r²SCAN predicts that Sc$_{2}$V$_{4}$Si$_{3}$C$_{3}$ (space group C2/c) has an unscreened free-electron (Drude) plasma energy of 2.42 eV, a lowest principal unscreened plasma frequency of 1.94 eV, a lowest plasmon excitation energy of 18.59 eV, an absorptance averaged over the solar spectrum in the opaque limit of 44 %, a visible light transmittance of a 10 nm film of 28 % and a hyperbolic window width of 0.00 eV.
HSE06 gives Mo incorporated on the Hf sublattice in hafnium sulfide Hf$_{2}$S (space group P6$_{3}$/mmc) (1/16 substitution) (remark: doubtful: it includes the strain energy of another functional's geometry) a substitutional energy of 2.29 eV.
r²SCAN gives the cobalt palladium copper germanide CoPd$_{2}$CuGe$_{2}$ (space group C2/m) a ρ$_{calc}$ of 9.59 g/cc, an E$_{hull}$ (compound itself excluded from the hull) of 114 meV per atom, an E$_{coh}$ per atom of 4.28 eV atom⁻¹ and a density of states at the Fermi energy of 0.32 per eV per atom.
r²SCAN+rVV10 with HSE06 band edges predicts that P on S's site in stibnite Sb2S3 (space group Pnma) (site 4c at 0.38 0.25 0.56) has an emission FWHM at 300 K for electron capture in charge state 0 of 0.36 eV.
r²SCAN+U shifted to the HSE06 gap predicts that the lithium gallium chromium oxide LiGaCrO$_{4}$ (space group C2/c) has a calculated absorption edge offset above E$_{g}$ of 0.12 eV, a lowest photon energy with direct absorption coefficient α$_{dir}$ ≥ 10 μm⁻¹ of 2.52 eV, a 589 nm absorption coefficient due to k-conserving transitions of 0.00 per μm and a η$_{max}$ of an ideal 0.5 μm thick solar cell (direct transitions only) of 15.4 %.
r²SCAN gives Sr4RhZn3 (space group Pmm2) an electron–phonon coupling constant λ of 0.35, a Σλ_ν/λ for the three lowest phonon branches (ν = 1–3) of 30 %, a superconducting transition temperature of 0.00 K, an anisotropic superconducting transition temperature of 0.00 K, a γ (with electron-phonon mass enhancement) of 14 mJ/(K² mol of formula units) and a N(E$_{F}$) for both spins of 0.55 per eV per atom.
r²SCAN with HSE06 band edges predicts that a P antisite on the Al site in gallium aluminum phosphide Ga$_{7}$AlP$_{8}$ (space group F$\bar{4}$3m) has an emission FWHM at 300 K for electron capture in charge state +2 of 0.30 eV.
r²SCAN+rVV10 gives CuZn(110) on C-ended WC(0001) (tungsten carbide structure) an ideal work of separation (W$_{sep}$) of 4.09 J/m^2, a W$_{adh}$ (upper limit 2 × metal surface energy) of 3.23 J/m^2, a contact angle of 0 ° and an equilibrium interface separation d$_{eq}$ of 1.51 Å.
HSEsol gives the calcium oxide CaO$_{2}$ (space group Immm) a calculated bandgap energy of 3.92 eV.
r²SCAN+rVV10 with HSE06 band edges predicts that HfO$_{2}$ (001) [Pbca] on top of cubic Cs$_{2}$ZrCl$_{6}$ (100), coincidence cell 2 has a valence band step from Cs$_{2}$ZrCl$_{6}$ to HfO$_{2}$ of -2.11 eV and a conduction band step from Cs$_{2}$ZrCl$_{6}$ to HfO$_{2}$ of -1.03 eV.
r²SCAN predicts that intermetallic Y$_{2}$CuSn$_{4}$ (space group Amm2) has a calculated band-gap energy (incl. SOC) of 0.00 eV.
r²SCAN+U gives FeVO4 (space group Cc) a maximum altermagnetic spin splitting of 0.58 eV, a mean altermagnetic spin-splitting energy ⟨ΔE⟩ of 0.090 eV and an E(lowest non-altermagnetic order) − E(lowest altermagnetic order) of 7.5 meV per magnetic atom.